Q: What does BLYP give for CdGdCsSe₃ (space group Cmcm)?
A: The volume of the unit cell (24 atoms) is 865.0 Å³ and the volume per atom is 36.04 Å³.

Q: What does hybrid DFT (HSE06) give for IrCoBaAs₂ (space group F222)?
A: The volume of the unit cell is 402.9 Å³ and the number of formula units Z is 4.

Q: What does DFT (PBE) give for SnSiO₄ (space group R3̄m)?
A: The volume of the unit cell (hexagonal axes) is 804.3 Å³ and the number of formula units Z is 6.

Q: What does DFT (PBEsol) give for Sn₂Zn₂CaSr (space group P3m1)?
A: The volume of the unit cell is 146.1 Å³ and the number of formula units Z is 1.

Task: estimate the hybrid DFT (HSE06) result for ScLuB₄ (space group Pmmm).
Answer: volume of the unit cell (6 atoms) 63.59 Å³

Q: What does DFT (r2SCAN) give for Sn₂Ni₃Sc₂ (space group P4̄m2)?
A: The volume of the unit cell (Z = 1) is 117.2 Å³.

Task: estimate the MACE-MPA-0 (machine-learned potential) result for MoB₂ (space group P6₃/mmc).
Answer: volume of the unit cell 111.3 Å³ and number of formula units Z 4

Task: estimate the rMS-RPBEl result for SnNbTiC (space group P6̄m2).
Answer: volume of the unit cell (Z = 2) 122.1 Å³ and volume per atom 15.26 Å³

Q: What does DFT (r2SCAN) give for La₅P₄Sb (space group R3̄m)?
A: The volume of the unit cell (hexagonal axes) is 876.6 Å³ and the number of formula units Z is 3.

Task: estimate the MACE-MPA-0 (machine-learned potential) result for RuNaO₂ (space group Pnnm) (remark: doubtful: it relaxed to a cell whose proportions differ from the given one's by over 8%).
Answer: volume of the unit cell (Z = 2) 97.07 Å³

Task: estimate the DFT (r2SCAN) result for IrAcRa₂O₆ (space group C2/m).
Answer: volume of the unit cell 337.6 Å³ and number of formula units Z 2

Q: What does r2SCAN+rVV10 give for Zn₃Ni₆V₂Ta (space group Cmmm)?
A: The volume of the unit cell is 284.9 Å³ and the number of atoms in the cell is 24.

Q: What does DFT (r2SCAN) give for LiCa2CoN2 (space group Pmmm)?
A: The volume of the unit cell (Z = 1) is 91.86 Å³.

Q: What does r2SCAN+rVV10 give for Cs₂Ba₂C₃O₉ (space group I2₁3)?
A: The volume of the unit cell (64 atoms) is 1086 Å³.

Q: What does DFT (PBEsol) give for Bi₃Hf₂Cu (space group P4̄m2)?
A: The volume of the unit cell is 137.2 Å³ and the number of atoms in the cell is 6.

Q: What does r2SCAN+U give for Fe₃Si₂O₈ (space group P2₁/c)?
A: The volume of the unit cell is 286.3 Å³ and the number of formula units Z is 2.

Q: What does DFT (r2SCAN) give for Fe₂Ba₂CuN₃ (space group C2/c)?
A: The volume of the unit cell (Z = 4) is 551.4 Å³.

Task: estimate the r2SCAN+rVV10 result for FeAg₂I₄ (space group I4̄2m).
Answer: volume of the unit cell (14 atoms) 495.5 Å³

Task: estimate the DFT (r2SCAN) result for Ru₅Li₄Ge₃ (space group P3m1).
Answer: volume of the unit cell (12 atoms) 153.1 Å³

Q: What does DFT (r2SCAN) give for Ga₂ZnMgBa (space group C2)?
A: The volume of the unit cell (Z = 6) is 711.0 Å³.

Task: estimate the DFT (r2SCAN) result for Mo₄VN₆ (space group P6₃22).
Answer: volume of the unit cell 228.1 Å³ and number of formula units Z 2

Task: estimate the Tersoff (force field) result for ordered Ge₀.₇Si₀.₃ (space group R3m).
Answer: volume of the unit cell (hexagonal axes, 30 atoms) 654.1 Å³ and volume per atom 21.80 Å³

Task: estimate the r2SCAN+U+rVV10 result for VTl₂LiCl₆ (space group P3̄m1).
Answer: volume of the unit cell (10 atoms) 239.7 Å³

Q: What does MACE-MPA-0 (machine-learned potential) give for Sn₂Pd₂Ba (space group C2/m)?
A: The volume of the unit cell (10 atoms) is 261.8 Å³ and the volume per atom is 26.18 Å³.

Q: What does DFT (r2SCAN) give for SnTi (space group P6₃/mmc)?
A: The volume of the unit cell is 88.96 Å³, the number of atoms in the cell is 4 and the volume per atom is 22.24 Å³.

Task: estimate the r2SCAN+rVV10 result for GaCr₂N (space group P6₃/mmc).
Answer: volume of the unit cell (8 atoms) 92.00 Å³

Q: What does DFT (r2SCAN) give for Zr₂N₂Po (space group P2₁/c)?
A: The volume of the unit cell (Z = 4) is 382.0 Å³.

Task: estimate the DFT (PBEsol) result for Y₃Ag₄SbO₄S₄ (space group I4mm).
Answer: volume of the unit cell 523.3 Å³ and number of formula units Z 2

Task: estimate the DFT (PBE) result for NbRu2Al (space group P4/mmm).
Answer: volume of the unit cell (Z = 1) 59.15 Å³

Task: estimate the vdW-DF-C09 result for ordered Cs₀.₅Rb₀.₅TcF₆ (space group R3̄m).
Answer: volume of the unit cell (hexagonal axes, 48 atoms) 782.6 Å³

Q: What does DFT (PBE) give for SrMnAsBi (space group I4/mmm)?
A: The volume of the unit cell (Z = 4) is 427.0 Å³.

Task: estimate the DFT (r2SCAN) result for Sn₂FeGe (space group P3̄m1).
Answer: volume of the unit cell 1859 Å³, number of formula units Z 18 and volume per atom 25.82 Å³